SnGeTe2 [P63mc] by strained cells' levels (r2SCAN, without spin-orbit coupling) → electron deformation potential 2.3 eV
ZnSb2 [P41212], temperature: 600, bands: hse06, carriers: electrons, doping: 19 by strained cells' levels (r2SCAN, without spin-orbit coupling) → electron deformation potential 1.5 eV